{"compound": "nickel(II) carbonate", "space_group": "Pnma", "method": "r²SCAN+U", "cell volume [Å³]": 187.0, "number of formula units Z": 4}